Ac2MnCrO6 [Cmmm, No. 65] by r2SCAN+U -> field gradient Vzz (Mn) -4.52 ×10²¹ V/m², field gradient's asymmetry (Mn) 0.69, quadrupole coupling size (Mn) 36.1 MHz, highest NQR line (Mn) 10.0 MHz, field gradient Vzz (Cr) -2.25 ×10²¹ V/m², field gradient's asymmetry (Cr) 0.76
K6HF5 [C2/m, No. 12] by r2SCAN -> field gradient Vzz (H) 0.00 ×10²¹ V/m²
RhPt2Cu8 [C2/m, No. 12] by r2SCAN -> field gradient Vzz (Rh) -1.11 ×10²¹ V/m²
Ca2RhBi2 [C2/m, No. 12] by r2SCAN+rVV10 -> field gradient Vzz (Rh) 5.03 ×10²¹ V/m², field gradient's asymmetry (Rh) 0.04
Ca2Pt3Al4Si [P-4m2, No. 115] by r2SCAN -> field gradient Vzz (Ca) 1.65 ×10²¹ V/m², field gradient's asymmetry (Ca) 0.41, quadrupole coupling size (Ca) 1.63 MHz, highest NQR line (Ca) 0.343 MHz, field gradient Vzz (Si) -4.48 ×10²¹ V/m², field gradient's asymmetry (Si) 0.00
SrCaN [R3m, No. 160] by r2SCAN+rVV10 -> field gradient Vzz (Sr) -3.15 ×10²¹ V/m², field gradient's asymmetry (Sr) 0.00, quadrupole coupling size (Sr) 23.3 MHz, highest NQR line (Sr) 3.88 MHz, field gradient Vzz (Ca) 1.62 ×10²¹ V/m², field gradient's asymmetry (Ca) 0.00
Ti6MnRu5 [Immm] by r2SCAN -> field gradient Vzz (Mn) -0.55 ×10²¹ V/m², field gradient's asymmetry (Mn) 0.97, quadrupole coupling size (Mn) 4.36 MHz, highest NQR line (Mn) 1.16 MHz
LaFeGa3 [Pm-3m, No. 221] by r2SCAN -> field gradient Vzz (Ga) -13.2 ×10²¹ V/m², field gradient's asymmetry (Ga) 0.08, quadrupole coupling size (Ga) 54.4 MHz, highest NQR line (Ga) 27.3 MHz
ordered Hf0.5Ti0.5Nb2 [P-1, No. 2] by r2SCAN -> field gradient Vzz (Hf) 12.6 ×10²¹ V/m², field gradient's asymmetry (Hf) 0.78, quadrupole coupling size (Hf) 1031 MHz, highest NQR line (Hf) 207 MHz, field gradient Vzz (Ti) -1.72 ×10²¹ V/m², field gradient's asymmetry (Ti) 0.55
Ag2NiF8 [P2_1/c, No. 14] by r2SCAN+U -> field gradient Vzz (Ag) -23.4 ×10²¹ V/m², field gradient's asymmetry (Ag) 0.08, field gradient Vzz (Ni) -3.10 ×10²¹ V/m², field gradient's asymmetry (Ni) 0.23, quadrupole coupling size (Ni) 12.1 MHz, highest NQR line (Ni) 6.13 MHz
Ti3Ni4 [R-3, No. 148] by r2SCAN -> field gradient Vzz (Ti) -1.25 ×10²¹ V/m², field gradient's asymmetry (Ti) 0.11, quadrupole coupling size (Ti) 7.48 MHz, highest NQR line (Ti) 1.60 MHz
C6H12Cl2CuN4O4 [P2_1/c, No. 14] by r2SCAN+rVV10 -> field gradient Vzz (Cu) -16.5 ×10²¹ V/m², field gradient's asymmetry (Cu) 0.17, quadrupole coupling size (Cu) 87.7 MHz, highest NQR line (Cu) 44.0 MHz, field gradient Vzz (Cl) -1.89 ×10²¹ V/m², field gradient's asymmetry (Cl) 0.52
Sr3ZnIn [Cmcm, No. 63] by r2SCAN -> field gradient Vzz (Zn) -0.33 ×10²¹ V/m², field gradient's asymmetry (Zn) 0.08, quadrupole coupling size (Zn) 0.987 MHz, highest NQR line (Zn) 0.296 MHz, field gradient Vzz (In) 2.54 ×10²¹ V/m², field gradient's asymmetry (In) 0.26
Y7Mg2Co2 [Imm2, No. 44] by r2SCAN -> field gradient Vzz (Co) 5.86 ×10²¹ V/m², field gradient's asymmetry (Co) 0.94, quadrupole coupling size (Co) 59.6 MHz, highest NQR line (Co) 11.6 MHz
Li3In(PO4)2 [C2/m] by r2SCAN -> field gradient Vzz (In) 5.03 ×10²¹ V/m², field gradient's asymmetry (In) 0.73, quadrupole coupling size (In) 93.8 MHz, highest NQR line (In) 14.9 MHz, field gradient Vzz (P) -2.63 ×10²¹ V/m², field gradient's asymmetry (P) 0.08
Mg2Zn2In [Cmmm] by r2SCAN -> field gradient Vzz (Mg) 0.08 ×10²¹ V/m², field gradient's asymmetry (Mg) 0.75, quadrupole coupling size (Mg) 0.370 MHz, highest NQR line (Mg) 0.102 MHz, field gradient Vzz (Zn) 5.12 ×10²¹ V/m², field gradient's asymmetry (Zn) 0.53